RbMgH2F (P4/mmm) by r²SCAN => cell volume 68.15 Å³, number of formula units Z 1